Computed values

formula & symmetry & functional & result \\
\hline
K4HClBr2 & P2/m, no. 10 & PBEsol+D3 & cell volume V 243.7 Å³; number of atoms in the cell 8; volume per atom 30.46 Å³ \\
ordered BeTe0.6Se0.4 & I-4m2, no. 119 & r²SCAN+rVV10 & cell volume V 403.8 Å³; number of atoms in the cell 20; volume per atom 20.19 Å³ \\
ordered CdS0.5Se0.5 & Pmn2_1, no. 31 & PET-MAD-S 1.6 (machine-learned potential) & cell volume V 216.2 Å³; number of atoms in the cell 8; volume per atom 27.02 Å³ \\
RuPtNiAl & F-43m, no. 216 & MACE-MPA-0 (machine-learned potential) & cell volume V 219.8 Å³; number of atoms in the cell 16 \\